First-principles data

Q: What does DFT-PBEsol give for MnCo2In3 in Cmmm?
A: The unit cell volume (12 atoms) is 208.8 Å³.

Task: estimate the PET-MAD-S 1.6 (machine-learned potential) result for TiCuB in P-3m1.
Answer: volume of the conventional unit cell (6 atoms) 69.25 Å³

Q: What does DFT-r2SCAN give for Hf2ZnSb3 in P-4m2?
A: The unit cell volume (Z = 1) is 132.6 Å³ and the volume per atom is 22.10 Å³.

Task: estimate the DFT-r2SCAN result for Sc2BiS in R-3m.
Answer: unit cell volume (hexagonal axes, Z = 3) 263.3 Å³